- Sr2YInTe5 (Cmc21, #36): r2SCAN+rVV10 splitting of the top two valence bands 0.00 eV